Calculated properties

Formula; Symmetry; System; Method; Remark; Result
rhombohedral BiLi2NaBr6; R3, #146; -; r2SCAN+rVV10; -; "first-neighbor distance r(Li–Br) 2.65 Å; first-neighbor distance r(Bi–Br) 2.85 Å; first-neighbor distance r(Na–Br) 2.88 Å"
tetragonal Rh3IrCr4; I4/mmm, #139; -; r2SCAN; -; "density ρ 11.61 g cm⁻³; nearest-neighbor distance averaged over all atoms 2.610 Å; a-axis length 5.264 Å; lattice constant c 7.318 Å; mean nearest-neighbour (NN) distance of rhodium for a coordination number of 12 2.617 Å; mean nearest-neighbour (NN) distance of iridium for a coordination number of 12 2.617 Å"
orthorhombic GaAu2Pd3; Cmmm, #65; -; r2SCAN; -; "intensity reflection coefficient at 450 nm 54 %; intensity reflection coefficient at 550 nm 59 %; intensity reflection coefficient at 633 nm 60 %; intensity reflection coefficient at 650 nm 61 %"
monoclinic Al2Au3Pd4; C2/m, #12; -; r2SCAN; -; N(EF) with SOC 0.32 per eV per atom
orthorhombic In2ZnY2; Amm2, #38; -; r2SCAN; -; "Vzz(Zn) 3.71 ×10²¹ V/m²; zinc electric field gradient (EFG) asymmetry parameter 0.64; Zn quadrupolar coupling constant CQ (absolute value) 10.9 MHz; highest pure quadrupole resonance frequency of zinc 3.07 MHz"
1T-hafnium diselenide; -; [1-100]–[0001] shear strain: +4.5%; LDA; without LO-TO splitting; highest optical phonon frequency at Γ 221 1/cm
monoclinic neodymium diselenide; P21/c, #14; 600 K; r2SCAN+rVV10; -; "phononic part of the thermal conductivity for heat flow along the crystallographic a axis 1.3 W/(m K); lattice thermal conductivity along the b axis 1.4 W/(m K); LTC along the c-axis 1.2 W/(m K)"
3C-SiC (001) contacted by ScNi2Ga; -; -; r2SCAN with HSE06 band edges; this method failed its lab check; "Schottky barrier Φn 0.75 eV; Schottky barrier Φp 1.47 eV"